Q: What does r²SCAN give for the Ca-Mg-Pd compound Ca$_{2}$MgPd in P4/mmm, No. 123?
A: The ε$_{2}$ at 0.5 eV excluding the intraband (Drude) term is 36, the ε$_{2}$ at 0.75 eV excluding the intraband (Drude) term is 31, the ε$_{2}$ at 1 eV excluding the intraband (Drude) term is 34, the ε$_{2}$ at 1.25 eV excluding the intraband (Drude) term is 17, the ε$_{2}$ at 1.5 eV excluding the intraband (Drude) term is 7.8 and the ε$_{2}$ at 2 eV excluding the intraband (Drude) term is 4.9.

Task: estimate the r²SCAN+U result for the scandium gallium oxide Sc$_{3}$GaO$_{6}$ in Ia$\bar{3}$, No. 206.
Answer: magnetic moment 0.00 μB per atom

Task: estimate the r²SCAN result for the Fe-Ru-Ga compound FeRu$_{3}$Ga$_{2}$ in P4/mmm, No. 123.
Answer: K$_{0}$ 230 GPa

Q: What does HSE give for C2H3AgN6O2 in P21/c?
A: The calculated min. direct gap is 3.82 eV and the calculated electronic band gap E$_{g}$ with SOC included is 3.76 eV.

Q: What does r²SCAN give for the Ba-Li-In compound BaLiIn$_{3}$ in I$\bar{4}$m2, No. 119?
A: The atomic volume is 29.0 Å^3/atom.

Task: estimate the r²SCAN+rVV10 result for the lanthanum aluminum sulfide La$_{3}$AlS$_{6}$ in Cmc2$_{1}$, No. 36.
Answer: zz component of the Al electric-field-gradient tensor in its principal axis system -0.67 ×10²¹ V/m², asymmetry parameter η of the Al EFG tensor 0.84, magnitude of e²qQ/h at the Al site 2.38 MHz and highest nuclear quadrupole resonance frequency of aluminum 0.648 MHz

Task: estimate the r²SCAN result for the barium tantalum oxide Ba$_{3}$Ta$_{2}$O$_{8}$ in R$\bar{3}$m, No. 166.
Answer: atomic volume 17.5 Å^3/atom

Q: What does WC give for the barium gallium oxide Ba$_{3}$Ga$_{2}$O$_{6}$ in I4/mmm, No. 139?
A: The average electron effective mass is 0.31 m_e.

Task: estimate the r²SCAN result for Zr$_{3}$HfGe$_{2}$C$_{2}$ in P3m1, No. 156.
Answer: C$_{abs}$/V of a small sphere in water (400–700 nm) 14 μm²/μm³ and C$_{abs}$/V of a small sphere in water (700–1350 nm) 6.4 μm²/μm³

Q: What does r²SCAN+rVV10 give for C$_{38}$H$_{32}$Cl$_{4}$Si$_{2}$ in P$\bar{1}$, No. 2?
A: The zz component of the Si electric-field-gradient tensor in its principal axis system is 3.25 ×10²¹ V/m² and the asymmetry parameter η of the Si EFG tensor is 0.15.

Q: What does PET-OMat-S (machine-learned potential) give for Pt8Pd in I4/mmm?
A: The lowest optical phonon frequency at Γ (imaginary shown as negative) is 93.61 cm⁻¹.

Task: estimate the SevenNet-0 (machine-learned potential) result for the rubidium cobalt selenide RbCoSe$_{2}$ in I$\bar{4}$m2, No. 119.
Answer: lowest optical phonon frequency at Γ (imaginary shown as negative) 41.66 cm⁻¹

Q: What does r²SCAN+U give for the silver nickel neptunium oxide Ag$_{2}$NiNpO$_{6}$ in R$\bar{3}$, No. 148?
A: The DOS(E$_{F}$) is 0.45 per eV per atom.

Q: What does r²SCAN with HSE06 band edges give for O vacancy in PtIn6Ge2O9 in Fm-3m (site 4b at 0.5 0.5 0.5, in the growth that favours it most) (remark: further charges may be stable)?
A: The formation energy for E$_{F}$ in the middle of the band gap is 0.52 eV.

Q: What does r²SCAN give for the barium indium oxide BaIn$_{2}$O$_{4}$ in Pnma, No. 62?
A: The K$_{0}$ is 139 GPa.

Q: What does HSE give for the (101) ordered Sr$_{0.2}$Ca$_{0.8}$O surface in C2/m, No. 12 (top layer SrCa$_{4}$O$_{5}$, then SrCa$_{4}$O$_{5}$, from the bulk band edges)?
A: The surface ionization potential (IP) is 4.87 eV.